Calculations on ZnMnO2 (space group I-42d) with r2SCAN with spin–orbit coupling yield a magnetic anisotropy constant K of -0.089 MJ/m³ and a magneto-crystalline anisotropy energy E$_{MCA}$ of -0.028 meV per magnetic atom.
Calculations on CrTe2 (space group P63/mmc) with r2SCAN with spin–orbit coupling yield a magnetic anisotropy constant K of 1.72 MJ/m³ and a magneto-crystalline anisotropy energy E$_{MCA}$ of 0.83 meV per magnetic atom.
Calculations on Na3In2CrO6 (space group C2/m) with r2SCAN with spin–orbit coupling yield a magnetic anisotropy constant K of 0.042 MJ/m³ and a magneto-crystalline anisotropy energy E$_{MCA}$ of 0.037 meV per magnetic atom.
With r2SCAN with spin–orbit coupling, we obtain for Ra2InRuO6 (space group Fm-3m) a magnetic anisotropy constant K of 0.35 MJ/m³.
With r2SCAN with spin–orbit coupling, we obtain for FeIr8 (space group I4/mmm) a magnetic anisotropy constant K of 10.4 MJ/m³, a magneto-crystalline anisotropy energy E$_{MCA}$ of 8.1 meV per magnetic atom and a total spin magnetisation (μ₀M_spin) of 0.18 T.
With r2SCAN with spin–orbit coupling, we obtain for Pb5MnSb2O11 (space group Cmcm) a magnetic anisotropy constant K of 0.011 MJ/m³ and a magneto-crystalline anisotropy energy E$_{MCA}$ of 0.020 meV per magnetic atom.
With r2SCAN with spin–orbit coupling, we obtain for tetragonal Pt$_{12}$Mn$_3$W (space group P4/mmm) a magnetic anisotropy constant K of -1.30 MJ/m³, a magneto-crystalline anisotropy energy E$_{MCA}$ of -0.65 meV per magnetic atom and a total spin magnetisation (μ₀M_spin) of 0.69 T.
Calculations on Ni3Pt (space group I4/mmm) with r2SCAN with spin–orbit coupling yield a magnetic anisotropy constant K of 3.52 MJ/m³, a magneto-crystalline anisotropy energy E$_{MCA}$ of 0.35 meV per magnetic atom, an anisotropy field of 13 T, a magnetic hardness parameter √(K/(μ₀M_s²)) of 3.07, a theoretical limit of the magnetic energy product (BH)_max of 94 kJ/m³ and a total spin magnetisation (μ₀M_spin) of 0.69 T. Measurements on Ni0.75Pt0.25 (alloy) find a saturation moment per atom of 0.44 μB.
With r2SCAN with spin–orbit coupling, we obtain for brownmillerite-type GaMnSr$_2$O$_5$ a magnetic anisotropy constant K of 0.90 MJ/m³ and a magneto-crystalline anisotropy energy E$_{MCA}$ of 0.68 meV per magnetic atom.
With r2SCAN with spin–orbit coupling, we obtain for monoclinic MnCaF$_4$ (space group C2/c) a magnetic anisotropy constant K of 0.025 MJ/m³, a magneto-crystalline anisotropy energy E$_{MCA}$ of 0.012 meV per magnetic atom and a total spin magnetisation (μ₀M_spin) of 0.74 T.
With r2SCAN with spin–orbit coupling, we obtain for HgCrMoF6 (space group P-31c) a magnetic anisotropy constant K of 0.97 MJ/m³, a magneto-crystalline anisotropy energy E$_{MCA}$ of 0.59 meV per magnetic atom, an anisotropy field of 6.8 T, a magnetic hardness parameter √(K/(μ₀M_s²)) of 3.10, a theoretical limit of the magnetic energy product (BH)_max of 25 kJ/m³ and a total spin magnetisation (μ₀M_spin) of 0.36 T.
Calculations on monoclinic Ir$_5$Co (space group C2/m) with r2SCAN with spin–orbit coupling yield a magnetic anisotropy constant K of 2.03 MJ/m³ and a magneto-crystalline anisotropy energy E$_{MCA}$ of 1.0 meV per magnetic atom.